tetragonal CaAuGa6 [P4/mmm, tetragonal]; r2SCAN; volume per atom: 19.5 Å³ per atom
orthorhombic scandium oxychloride (ScOCl) [Pmmn, orthorhombic]; r2SCAN+rVV10; highest lattice vibrational frequency: 677 cm⁻¹; ωLO,max at Γ: 672 cm⁻¹; mean phonon frequency: 301 cm⁻¹; TD derived from the average phonon frequency: 578 K; largest gap in the phonon spectrum: 0 cm⁻¹; vibrational zero-point energy: 56.0 meV atom⁻¹